Computed values

At the PET-OMat-S (machine-learned potential) level, tetragonal LaTiSiGe2 (space group I-4m2) (remark: without LO-TO splitting) shows a top zone-centre optical mode of 279 cm^-1.

At the PET-MAD-S 1.6 (machine-learned potential) level, trigonal MgCdZnO3 (space group P3m1) (remark: without LO-TO splitting) shows a top zone-centre optical mode of 599 cm^-1.

At the DFT (LDA) level, alpha-titanium (+1.5% shear strain between [11-20] and [1-100]) (remark: without LO-TO splitting) shows a top zone-centre optical mode of 214 cm^-1.

At the DFT-PBEsol level, TaRhCo (space group P63/mmc) (remark: without LO-TO splitting) shows a top zone-centre optical mode of 265 cm^-1.

According to DFT-PBEsol, trigonal CsKGe2Sb2 (space group P3m1) (remark: without LO-TO splitting) has a top zone-centre optical mode of 213 cm^-1.

According to r2SCAN+rVV10, MgCl2·H2O (space group Pnma) (remark: without LO-TO splitting) has a top zone-centre optical mode of 3659 cm^-1.

At the rVV10 level, rucklidgeite (PbBi2Te4) (remark: without LO-TO splitting) shows a top zone-centre optical mode of 132 cm^-1.

At the r2SCAN+rVV10 level, tetragonal NdTeO3Br (space group P4/nmm) (remark: has imaginary modes; without LO-TO splitting) shows a top zone-centre optical mode of 641 cm^-1.

At the r2SCAN+U level, tetragonal Ba2YFe3O8 (space group P4/mmm) (remark: without LO-TO splitting) shows a top zone-centre optical mode of 684 cm^-1.

At the PET-OMat-S (machine-learned potential) level, orthorhombic Zn2GaNO2 (space group Cmc21) (remark: without LO-TO splitting) shows a top zone-centre optical mode of 674 cm^-1.

According to DFT-PBEsol, monoclinic Ta6O (space group C2/m) (at 10 GPa) (remark: without LO-TO splitting) has a top zone-centre optical mode of 692 cm^-1.

At the DFT-PBEsol level, tetragonal Nb5WCo4 (space group P4/mmm) (remark: without LO-TO splitting) shows a top zone-centre optical mode of 256 cm^-1.

According to DFT-r2SCAN, orthorhombic KGaH2 (space group Cmcm) (remark: without LO-TO splitting) has a top zone-centre optical mode of 1650 cm^-1.

According to DFT-r2SCAN, tetragonal VPt (space group P4/mmm) (-1% uniaxial strain along [001]) (remark: without LO-TO splitting) has a top zone-centre optical mode of 237 cm^-1.

At the MACE-MPA-0 (machine-learned potential) level, tetragonal Li2YSbS4 (space group I-4m2) (remark: without LO-TO splitting) shows a top zone-centre optical mode of 269 cm^-1.

At the DFT-PBEsol level, tetragonal magnesium telluride (MgTe) (space group P42/mnm) (at 0.5 GPa) (remark: without LO-TO splitting) shows a top zone-centre optical mode of 276 cm^-1.

At the DFT-r2SCAN level, monoclinic K2CdBr2Cl2 (space group C2/m) (-2.25% biaxial strain in the (001) plane, other dimensions held) (remark: without LO-TO splitting) shows a top zone-centre optical mode of 240 cm^-1.

According to PET-OMat-S (machine-learned potential), orthorhombic CuAsTe (space group Pbcn) (remark: without LO-TO splitting) has a top zone-centre optical mode of 232 cm^-1.

At the GFN1-xTB (tight binding) level, rhombohedral In5Ga2N7 (space group R3m) (remark: without LO-TO splitting) shows a top zone-centre optical mode of 482 cm^-1.

According to DFT-r2SCAN, BaPb2N2 (space group P-3m1) (on the lattice of BaCd2N2) (remark: without LO-TO splitting) has a top zone-centre optical mode of 450 cm^-1.

According to r2SCAN+U, NiCr3(PO4)4 (space group Pm) (remark: without LO-TO splitting) has a top zone-centre optical mode of 1201 cm^-1.

According to DFT-HSE06, Ca2InO3F (space group P4/nmm) (remark: without LO-TO splitting) has a top zone-centre optical mode of 703 cm^-1.

At the DFT-r2SCAN level, monoclinic Mg2Nb2O7 (space group C2/m) (remark: without LO-TO splitting) shows a top zone-centre optical mode of 923 cm^-1.

At the DFT-r2SCAN level, tetragonal dihafnium silicide (Hf2Si) (space group I4/mcm) (remark: without LO-TO splitting) shows a top zone-centre optical mode of 349 cm^-1.